{"compound": "PdRhO2", "space_group": "R-3m", "system": "(10-11) surface, ending in half a plane of Rh over O", "method": "r2SCAN", "mean in-plane tensile surface stress [N/m]": -0.5}